1. beta-quartz beryllium fluoride: DFT (r2SCAN) mean Bader charge (Be) 1.79 e, mean Bader charge (F) -0.90 e